{"formula": "BaSr₂Al₄", "sg": "Immm", "xc": "DFT (r2SCAN)", "electrons per atom (filled shells, Ba 5p)": 6.0, "band centre from the Fermi level (filled shells, Ba 5p) [eV]": -13.43, "electrons per atom (filled shells, Al 3p)": 2.8, "band centre from the Fermi level (filled shells, Al 3p) [eV]": -1.43}
{"formula": "CoMnGaSe₄", "sg": "P4₁22", "xc": "hybrid DFT (HSE06)", "theoretical band gap [eV]": 0.24}